We ran r2SCAN meta-GGA on Nb2Co3Ir (P63/mmc) and found that its calculated band gap E$_{g}$ is 0.00 eV. When an Al atom occupying a Si lattice site in SiC (P3m1) (1b site (1/3, 2/3, 0.2), under the growth conditions most favorable for the defect) is calculated with r²SCAN with HSE06 band edges (remark: further charges may be stable), the formation energy with the Fermi level at midgap is 0.78 eV. We ran r2SCAN meta-GGA on Zr$_{2}$Rh$_{5}$InB$_{2}$ (P4/mbm) and found that its mean imaginary part of the interband dielectric function from 800 to 2500 nm is 24. We ran r2SCAN meta-GGA on Al₂BiS₄ (P4/nnc) and found that its S quadrupolar coupling magnitude is 6.65 MHz and its highest zero-field quadrupole resonance frequency of the S nuclei is 3.37 MHz.